Tl2SiTe3 in P-1, temperature: 600, bands: hse06, carriers: electrons, doping: 19 | phonons at Γ and the response to a field (r²SCAN+rVV10) | static dielectric constant used in AMSET: 17.4 | effective polar phonon energy: 10 meV